Simulation summary

| Crystal | Symmetry | Case | Theory | Result |
|---|---|---|---|---|
| B4P3N | Imm2, No. 44 | +3% biaxial strain in the (010) plane, other dimensions held | rVV10 | computed band gap 0.42 eV |
| Cu (111)/corundum-structured In2O3 (01−12) stack | - | - | r2SCAN+rVV10 with HSE06 band edges | electron barrier -0.03 eV |
| HP2-SiS2 | P21/c | electrons | r2SCAN + spin-orbit coupling | highest power factor over relaxation time (300 K) 6.7 ×10¹⁰ W/(m K² s); highest power factor over relaxation time (600 K) 15 ×10¹⁰ W/(m K² s); highest power factor over relaxation time (900 K) 22 ×10¹⁰ W/(m K² s) |
| BaAgSbSe3 | C2/c | - | r2SCAN + spin-orbit coupling | valence spin splitting 0.00 meV; valence spin splitting coefficient α 0.00 eV Å; conduction spin splitting 0.00 meV; conduction spin splitting coefficient α 0.00 eV Å |